DFT results

When Sc5Zn (C2/m) is calculated with r²SCAN, the maximum local spin magnetic moment μ_spin within a sphere is 0.31 μ_B.
We ran r2SCAN+U on tetragonal NaBiMoReO8 (I-4) and found that its formation energy from the elements is -1.9 eV per atom.
When Ba2SnF6 (Immm) is calculated with GGA-PBEsol, the cell volume per atom is 18 A^3/atom.
We ran PET-OMAD-S (machine-learned potential) on tetragonal InGaAl2P4 (I-4) and found that its enthalpy of mixing ΔH_mix from the I-42d end members InAlP2 and GaAlP2 is 6.295 meV per atom.